Calculations on Fe<sub>2</sub>PtCo<sub>5</sub>Ni [#8] with DFT (PBEsol) yield an electronic DOS in a window of about ±0.4 eV centered on the Fermi energy of 1.097 states/eV per atom, a spin polarization near E<sub>F</sub> of -47.57 %, a largest single-site spin moment (m<sub>max</sub>) of 2.623 μB and a mixing enthalpy with respect to C2/m Fe<sub>2</sub>PtNi<sub>6</sub> and C2/m Fe<sub>2</sub>PtCo<sub>6</sub> of 1.682 meV/atom.

With DFT (r2SCAN), we obtain for LaGaV2O8 [P-3m1] a heat of formation of -2.76 eV atom⁻¹.

Calculations on interstitial Se in orthorhombic Bi2Se3 [Pnma] with r2SCAN+rVV10 with HSE06 band edges (remark: further charges may be stable) yield a transition level (+4/+2) above E<sub>v</sub> of 0.21 eV, a transition level (+4/+2) below E<sub>c</sub> of 1.32 eV, a transition level (+2/0) above E<sub>v</sub> of 0.66 eV, a transition level (+2/0) below E<sub>c</sub> of 0.87 eV, a transition level (0/-2) above E<sub>v</sub> of 1.26 eV and a transition level (0/-2) below E<sub>c</sub> of 0.27 eV.

With r2SCAN+rVV10, we obtain for K2Pt(SeO3)2 [C2/m] a mean atoms-in-molecules (AIM) charge on K of 0.87 e, a mean atoms-in-molecules (AIM) charge on Pt of 0.90 e, a mean atoms-in-molecules (AIM) charge on Se of 2.00 e and a mean atoms-in-molecules (AIM) charge on O of -1.11 e.

With DFT (r2SCAN), we obtain for SrCaCu4 [Immm] a ρ × λ (worst axis) of 19.7 ×10⁻¹⁶ Ω m².

Calculations on a native oxygen interstitial (O<sub>i</sub>) in β-Sb<sub>2</sub>O<sub>3</sub> with DD-RSH-CAM (remark: further charges may be stable) yield a transition level (0/-2) above E<sub>v</sub> of 2.16 eV and a transition level (0/-2) below E<sub>c</sub> of 1.69 eV.

Calculations on Pd<sub>7</sub>Te [#225] with r2SCAN, intrinsic part, bands filled at 300 K yield a collinear spin Hall conductivity from r2SCAN with spins parallel to the spin current of 0 ħ/e S/cm and a spin Hall conductivity σ<sub>SH</sub> from the r2SCAN meta-GGA of 705 ħ/e S/cm.

With PET-OMat-S (machine-learned potential), we obtain for NdMgPO [#166] (under biaxial strain of +1.6% in the (11-20) plane) an E(ε) − E(0) of 4.275 meV/atom and an average in-plane stress (tensile positive) of 2.191 GPa.